Calculated properties

Cu3LaAs2 (space group P-3m1) by PET-MAD-S 1.6 (machine-learned potential) -> wavenumber of the lowest-lying optical phonon at the Brillouin zone centre (negative if imaginary) 65.48 cm-1
Pt8Cr2P (space group P4/mmm) by r2SCAN -> average interband ε₂ between 800 and 2500 nm 44
Mg2Pd4GaSn (space group R-3m) by r2SCAN -> σ_abs/V for a small spherical nanoparticle in water at λ = 400–700 nm 35 μm²/μm³, σ_abs/V for a small spherical nanoparticle in water at λ = 700–1350 nm 1.8 μm²/μm³
orthorhombic-I HfO2 (space group Pbca), Er on Hf's site by r2SCAN with HSE06 band edges -> ZPL of the conduction-band-to-defect transition (initial charge state 0) 5.11 eV, Franck–Condon shift for electron capture at charge 0 1.13 eV, avg. phonon energy (e⁻ capture at q = 0) 51 meV, lower bound on the Huang–Rhys factor S for electron capture in charge state 0 22.2, classical barrier for nonradiative electron capture in the 0 charge state 3.50 eV, peak emission energy Eem for electron capture at charge 0 (if radiative) 3.98 eV